Computed values

## Br2 Cl3 In3 Na2 (space group No. 8)
BLYP results
conventional cell volume: 654.0 Å³
number of formula units Z: 2

## As2 Ni2 Ti1 (space group No. 164)
LDA results
conventional cell volume (Z = 1): 71.62 Å³

## C1 Hf1 N2 Nb2 (space group No. 107)
optPBE-vdW results
conventional cell volume: 137.4 Å³
number of formula units Z: 2

## Ba1 Ga1 Ir2 Si1 (space group No. 129)
r2SCAN results
conventional cell volume (Z = 2): 191.6 Å³

## Cs1 Cu2 Se4 V1 (space group No. 40)
r2SCANh results
conventional cell volume (32 atoms): 863.7 Å³

## zinc blende ZnSe (space group No. 216)
PBE results
conventional cell volume (8 atoms): 190.4 Å³

## Ag14 Co1 Ni1 (space group No. 65)
PET-OMat-S (machine-learned potential) results
conventional cell volume (32 atoms): 543.3 Å³
volume per atom: 16.98 Å³

## Tl-1201 (TlSr2CuO5) (space group P4/mmm)
r2SCAN results
conventional cell volume (9 atoms): 122.1 Å³
volume per atom: 13.57 Å³